{"compound": "Pb₂ZrRuO₆", "space_group": "P4/mmm", "method": "DFT (PBE)", "volume of the conventional unit cell (10 atoms) [Å³]": 137.2, "volume per atom [Å³]": 13.72}
{"compound": "ZnS", "space_group": "P63/mmc", "method": "vdW-DF-cx", "volume of the conventional unit cell [Å³]": 64.75, "number of formula units Z": 2, "volume per atom [Å³]": 16.19}
{"compound": "CuAsSe₂", "space_group": "R3m", "method": "PET-OMAD-S (machine-learned potential)", "volume of the conventional unit cell (hexagonal axes) [Å³]": 279.3, "number of formula units Z": 3}
{"compound": "Ra3SrCa2W2O12", "space_group": "R3", "method": "DFT (r2SCAN)", "volume of the conventional unit cell (hexagonal axes) [Å³]": 901.8, "number of formula units Z": 3}